AsMgNTh (space group R-3m) by r2SCAN shifted to the HSE06 gap → computed onset above band gap 0.16 eV, onset of direct absorption at 10 per μm 3.39 eV, direct absorption at 589 nm 0.00 per μm, efficiency of an ideal solar cell 0.5 μm thick by direct absorption 14.1 %
potassium manganese fluoride (100) (Pm-3m)/silver bromide (100) (Fm-3m) junction by r2SCAN+rVV10 with HSE06 band edges → valence offset (film less substrate) -0.382 eV, conduction offset (film less substrate) 2.75 eV
AlInSe4Zn (space group I-4) by r2SCAN + spin-orbit coupling → undoped Seebeck coefficient (900 K) -666 μV/K
CaNNbO2 (space group Pmc2_1) by DFT-r2SCAN → elastic constant (C11) 331 GPa, elastic constant (C12) 94.7 GPa, elastic constant (C13) 88.6 GPa, elastic constant (C22) 262 GPa, elastic constant (C23) 71.3 GPa, elastic constant (C33) 226 GPa